We ran r2SCAN on Ti2PdAl (space group Cmmm) and found that its Ti 3d projected DOS at the Fermi level (states/eV per Ti atom) is 0.85, its Pd 4d projected DOS at the Fermi level (states/eV per Pd atom) is 0.34 and its Al 3p projected DOS at the Fermi level (states/eV per Al atom) is 0.21. When ScMg4In5 (space group P4/mmm) is calculated with r2SCAN, the Sc 3d projected DOS at the Fermi level (states/eV per Sc atom) is 0.69, the In 5s projected DOS at the Fermi level (states/eV per In atom) is 0.088 and the In 5p projected DOS at the Fermi level (states/eV per In atom) is 0.38. We ran r2SCAN on NiUAs2 (space group P4/nmm, No. 129) and found that its U 6d projected DOS at the Fermi level (states/eV per U atom) is 0.23, its U 5f projected DOS at the Fermi level (states/eV per U atom) is 1.13, its Ni 3d projected DOS at the Fermi level (states/eV per Ni atom) is 0.53, its As 4s projected DOS at the Fermi level (states/eV per As atom) is 0.010 and its As 4p projected DOS at the Fermi level (states/eV per As atom) is 0.18. When Ca2AgAu3Zn4 (space group P-4m2) is calculated with r2SCAN, the Ca 3d projected DOS at the Fermi level (states/eV per Ca atom) is 0.54, the Ag 4d projected DOS at the Fermi level (states/eV per Ag atom) is 0.041, the Au 5d projected DOS at the Fermi level (states/eV per Au atom) is 0.060 and the Zn 3d projected DOS at the Fermi level (states/eV per Zn atom) is 0.006. When La2NiAu3Al4 (space group P-4m2) is calculated with r2SCAN, the La 5d projected DOS at the Fermi level (states/eV per La atom) is 0.99, the La 4f projected DOS at the Fermi level (states/eV per La atom) is 0.079, the Ni 3d projected DOS at the Fermi level (states/eV per Ni atom) is 0.69, the Au 5d projected DOS at the Fermi level (states/eV per Au atom) is 0.10 and the Al 3p projected DOS at the Fermi level (states/eV per Al atom) is 0.50. We ran r2SCAN on Ga9Fe2Ba (space group P6/mmm, No. 191) and found that its Ba 5d projected DOS at the Fermi level (states/eV per Ba atom) is 0.082, its Fe 3d projected DOS at the Fermi level (states/eV per Fe atom) is 0.58, its Ga 4s projected DOS at the Fermi level (states/eV per Ga atom) is 0.016 and its Ga 4p projected DOS at the Fermi level (states/eV per Ga atom) is 0.093. When Co10Mn4VSi5 (space group R-3m, No. 166) is calculated with r2SCAN, the V 3d projected DOS at the Fermi level (states/eV per V atom) is 0.82, the Mn 3d projected DOS at the Fermi level (states/eV per Mn atom) is 0.26, the Co 3d projected DOS at the Fermi level (states/eV per Co atom) is 0.20 and the Si 3p projected DOS at the Fermi level (states/eV per Si atom) is 0.14. When NiMn2P (space group I-4, No. 82) is calculated with r2SCAN, the Mn 3d projected DOS at the Fermi level (states/eV per Mn atom) is 0.40, the Ni 3d projected DOS at the Fermi level (states/eV per Ni atom) is 0.33 and the P 3p projected DOS at the Fermi level (states/eV per P atom) is 0.18. When ordered Ba0.5Sr0.5Sn2 (space group P2/m, No. 10) is calculated with r2SCAN, the Ba 5d projected DOS at the Fermi level (states/eV per Ba atom) is 0.048, the Sr 4d projected DOS at the Fermi level (states/eV per Sr atom) is 0.057, the Sn 5s projected DOS at the Fermi level (states/eV per Sn atom) is 0.014 and the Sn 5p projected DOS at the Fermi level (states/eV per Sn atom) is 0.039. We ran r²SCAN+rVV10 on IrY7Se5 (space group Cmc21, No. 36) and found that its Y 4d projected DOS at the Fermi level (states/eV per Y atom) is 0.56, its Ir 5d projected DOS at the Fermi level (states/eV per Ir atom) is 0.21 and its Se 4p projected DOS at the Fermi level (states/eV per Se atom) is 0.069. We ran r2SCAN on AuMg2 (space group Pnma, No. 62) and found that its Au 5d projected DOS at the Fermi level (states/eV per Au atom) is 0.036. When Ga6V2Hf3 (space group Pmmn, No. 59) is calculated with r2SCAN, the Hf 5d projected DOS at the Fermi level (states/eV per Hf atom) is 0.60, the V 3d projected DOS at the Fermi level (states/eV per V atom) is 0.74, the Ga 4s projected DOS at the Fermi level (states/eV per Ga atom) is 0.017 and the Ga 4p projected DOS at the Fermi level (states/eV per Ga atom) is 0.16. When IrYSi2 (space group Immm, No. 71) is calculated with r2SCAN, the Y 4d projected DOS at the Fermi level (states/eV per Y atom) is 0.43, the Ir 5d projected DOS at the Fermi level (states/eV per Ir atom) is 0.30 and the Si 3p projected DOS at the Fermi level (states/eV per Si atom) is 0.21. When Rh6MoTi (space group P4/mmm, No. 123) is calculated with r2SCAN, the Ti 3d projected DOS at the Fermi level (states/eV per Ti atom) is 0.29, the Mo 4d projected DOS at the Fermi level (states/eV per Mo atom) is 0.35 and the Rh 4d projected DOS at the Fermi level (states/eV per Rh atom) is 0.48. When ordered Ba0.5Sr0.5Ag (space group Amm2, No. 38) is calculated with r2SCAN, the Ba 5d projected DOS at the Fermi level (states/eV per Ba atom) is 0.97, the Sr 4d projected DOS at the Fermi level (states/eV per Sr atom) is 0.72 and the Ag 4d projected DOS at the Fermi level (states/eV per Ag atom) is 0.027. When EuCu2 (space group Imma) is calculated with r2SCAN, the Eu 5d projected DOS at the Fermi level (states/eV per Eu atom) is 0.57, the Eu 4f projected DOS at the Fermi level (states/eV per Eu atom) is 0.45 and the Cu 3d projected DOS at the Fermi level (states/eV per Cu atom) is 0.058. We ran r2SCAN on Al3CuPd4La2 (space group P-4m2, No. 115) and found that its La 5d projected DOS at the Fermi level (states/eV per La atom) is 0.89, its La 4f projected DOS at the Fermi level (states/eV per La atom) is 0.095, its Pd 4d projected DOS at the Fermi level (states/eV per Pd atom) is 0.22, its Cu 3d projected DOS at the Fermi level (states/eV per Cu atom) is 0.11 and its Al 3p projected DOS at the Fermi level (states/eV per Al atom) is 0.71. When Zr5YN4 (space group C2/m, No. 12) is calculated with r2SCAN, the Y 4d projected DOS at the Fermi level (states/eV per Y atom) is 0.19, the Zr 4d projected DOS at the Fermi level (states/eV per Zr atom) is 0.61 and the N 2p projected DOS at the Fermi level (states/eV per N atom) is 0.077. We ran r²SCAN+rVV10 on CoSrGe (space group P4/nmm, No. 129) and found that its Sr 4d projected DOS at the Fermi level (states/eV per Sr atom) is 0.54, its Co 3d projected DOS at the Fermi level (states/eV per Co atom) is 0.59, its Ge 4s projected DOS at the Fermi level (states/eV per Ge atom) is 0.044 and its Ge 4p projected DOS at the Fermi level (states/eV per Ge atom) is 0.29. When Fr3Rb2O8 (space group C2/m, No. 12) is calculated with r²SCAN+rVV10, the O 2p projected DOS at the Fermi level (states/eV per O atom) is 0.94. We ran r2SCAN on In2PdTi (space group P4/mmm, No. 123) and found that its Ti 3d projected DOS at the Fermi level (states/eV per Ti atom) is 0.96, its Pd 4d projected DOS at the Fermi level (states/eV per Pd atom) is 0.16, its In 5s projected DOS at the Fermi level (states/eV per In atom) is 0.014 and its In 5p projected DOS at the Fermi level (states/eV per In atom) is 0.21. When ordered HfTe1.5Se0.5 (space group P-3m1, No. 164) is calculated with r²SCAN+rVV10, the Hf 5d projected DOS at the Fermi level (states/eV per Hf atom) is 0.10, the Te 5s projected DOS at the Fermi level (states/eV per Te atom) is 0.001, the Te 5p projected DOS at the Fermi level (states/eV per Te atom) is 0.064 and the Se 4p projected DOS at the Fermi level (states/eV per Se atom) is 0.024. We ran r2SCAN on In3Pt4YSr2 (space group P-4m2, No. 115) and found that its Sr 4d projected DOS at the Fermi level (states/eV per Sr atom) is 0.40, its Y 4d projected DOS at the Fermi level (states/eV per Y atom) is 0.70, its Pt 5d projected DOS at the Fermi level (states/eV per Pt atom) is 0.26, its In 5s projected DOS at the Fermi level (states/eV per In atom) is 0.060 and its In 5p projected DOS at the Fermi level (states/eV per In atom) is 0.53. When Al3Rh2FeTi3 (space group P-62m, No. 189) is calculated with r2SCAN, the Ti 3d projected DOS at the Fermi level (states/eV per Ti atom) is 0.57, the Fe 3d projected DOS at the Fermi level (states/eV per Fe atom) is 0.28, the Rh 4d projected DOS at the Fermi level (states/eV per Rh atom) is 0.32 and the Al 3p projected DOS at the Fermi level (states/eV per Al atom) is 0.19. We ran r2SCAN on CuNi4Y (space group P-6m2, No. 187) and found that its Y 4d projected DOS at the Fermi level (states/eV per Y atom) is 0.30, its Ni 3d projected DOS at the Fermi level (states/eV per Ni atom) is 0.93 and its Cu 3d projected DOS at the Fermi level (states/eV per Cu atom) is 0.13. We ran r2SCAN on Al2IrRh (space group P4/mmm, No. 123) and found that its Rh 4d projected DOS at the Fermi level (states/eV per Rh atom) is 0.53, its Ir 5d projected DOS at the Fermi level (states/eV per Ir atom) is 0.33 and its Al 3p projected DOS at the Fermi level (states/eV per Al atom) is 0.12. We ran r2SCAN on SnPtY (space group Pnma, No. 62) and found that its Y 4d projected DOS at the Fermi level (states/eV per Y atom) is 0.56, its Pt 5d projected DOS at the Fermi level (states/eV per Pt atom) is 0.19, its Sn 5s projected DOS at the Fermi level (states/eV per Sn atom) is 0.028 and its Sn 5p projected DOS at the Fermi level (states/eV per Sn atom) is 0.35. When Ga2PdY2 (space group P4/mbm, No. 127) is calculated with r2SCAN, the Y 4d projected DOS at the Fermi level (states/eV per Y atom) is 0.86, the Pd 4d projected DOS at the Fermi level (states/eV per Pd atom) is 0.15, the Ga 4s projected DOS at the Fermi level (states/eV per Ga atom) is 0.015 and the Ga 4p projected DOS at the Fermi level (states/eV per Ga atom) is 0.35. We ran r2SCAN on ScHf3N2 (space group P-3m1) and found that its Sc 3d projected DOS at the Fermi level (states/eV per Sc atom) is 0.82, its Hf 5d projected DOS at the Fermi level (states/eV per Hf atom) is 1.01 and its N 2p projected DOS at the Fermi level (states/eV per N atom) is 0.16. When ordered CaGa0.5Al0.5 (space group P4/mmm, No. 123) is calculated with r2SCAN, the Ca 3d projected DOS at the Fermi level (states/eV per Ca atom) is 0.32, the Ga 4s projected DOS at the Fermi level (states/eV per Ga atom) is 0.036, the Ga 4p projected DOS at the Fermi level (states/eV per Ga atom) is 0.47 and the Al 3p projected DOS at the Fermi level (states/eV per Al atom) is 0.48. When Pa3ThO8 (space group R-3m, No. 166) is calculated with r2SCAN, the Th 6d projected DOS at the Fermi level (states/eV per Th atom) is 0.052, the Th 5f projected DOS at the Fermi level (states/eV per Th atom) is 0.079, the Pa 6d projected DOS at the Fermi level (states/eV per Pa atom) is 0.050, the Pa 5f projected DOS at the Fermi level (states/eV per Pa atom) is 1.61 and the O 2p projected DOS at the Fermi level (states/eV per O atom) is 0.021. We ran r2SCAN on Ir3Fe (space group P4/mmm, No. 123) and found that its Fe 3d projected DOS at the Fermi level (states/eV per Fe atom) is 0.55 and its Ir 5d projected DOS at the Fermi level (states/eV per Ir atom) is 0.71.